Simulation summary

When La4PPdS2 (P2/m) is calculated with DFT (r2SCAN), the average Pd-site bond length (6 nearest neighbors) is 3.019 Å.